DFT results

Crystal	Symmetry	Method	Result
potassium zinc telluride (K2ZnTe2)	Ibam	DFT (PBE)	conventional cell volume (20 atoms) 736.9 Å³; volume per atom 36.85 Å³
Hg4Te3S	P-43m	DFT-LDA	unit cell volume 247.4 Å³; number of formula units Z 1
cubic LaCoO3	Pm-3m	r2SCAN+U	volume of the unit cell (Z = 1) 54.60 Å³
AlGaAs2	Pmc21	PBEsol+D3	cell volume (8 atoms) 182.3 Å³
lanthanum cerium aluminum oxide (LaCeAl2O6)	R32	DFT (r2SCAN)	unit-cell volume (hexagonal axes) 324.9 Å³; number of formula units Z 3
NdNi4Cu intermetallic	Cmmm	PET-OMat-S (machine-learned potential)	cell volume 170.4 Å³; number of formula units Z 2
Ti9Si5Te2	P42/mcm	DFT (r2SCAN)	cell volume 523.8 Å³; number of atoms in the cell 32; volume per atom 16.37 Å³
GeSc4Se7	P-3m1	r2SCAN+rVV10	cell volume V (Z = 1) 287.5 Å³
sodium silver telluride (NaAgTe)	P4/nmm	HSEsol	unit cell volume (6 atoms) 149.7 Å³; volume per atom 24.95 Å³
zinc selenide (ZnSe)	R3m	DFT (PBEsol)	conventional cell volume (hexagonal axes, Z = 18) 806.8 Å³; volume per atom 22.41 Å³
KBiP2Se6	P21	r2SCAN+rVV10	unit cell volume 540.2 Å³; number of formula units Z 2; volume per atom 27.01 Å³
C15H13N3O5	P-1	r2SCAN+rVV10	cell volume V (Z = 2) 653.8 Å³; volume per atom 9.080 Å³